{"compound": "orthorhombic CaMg6Zn6", "space_group": "Immm, orthorhombic", "method": "r2SCAN", "ratio of absorption cross-section to particle volume for a small sphere suspended in water at wavelengths of 400 to 700 nm [μm²/μm³]": 9.3, "ratio of absorption cross-section to particle volume for a small sphere suspended in water at wavelengths of 700 to 1350 nm [μm²/μm³]": 2.4}
{"compound": "cubic LuS (100)/cubic GeTe (100) junction", "method": "r2SCAN+rVV10", "remark": "this method failed a lab check: work of separation", "work per unit area to separate the interface into two free surfaces [J/m²]": 1.03}